According to PET-OMat-S (machine-learned potential), Cr2ZrTi2CP4 (space group Imm2) has a unit-cell volume (20 atoms) of 289.5 Å³.